rev-vdW-DF2 predicts that HfTiBr₃Cl₃ (P31m) (1/1 SL) has a density of states within about 0.4 eV of the Fermi energy of 0.512 states/eV per atom.
r2SCAN+rVV10 gives C₁₆H₁₀F₄I₂N₆O₂ (P-1) a ⟨V_Bader⟩(C) of 8.6 Å^3, a ⟨V_Bader⟩(H) of 4.6 Å^3, a ⟨V_Bader⟩(O) of 17.2 Å^3, a ⟨V_Bader⟩(N) of 15.7 Å^3, a ⟨V_Bader⟩(I) of 41.4 Å^3 and a ⟨V_Bader⟩(F) of 15.7 Å^3.